DFT results

* Ca2MgNi4P3 (space group P-4m2): r²SCAN average atomic basin volume of calcium from Bader analysis 12.3 Å³, average atomic basin volume of magnesium from Bader analysis 5.7 Å³, average atomic basin volume of nickel from Bader analysis 14.8 Å³, average atomic basin volume of phosphorus from Bader analysis 19.6 Å³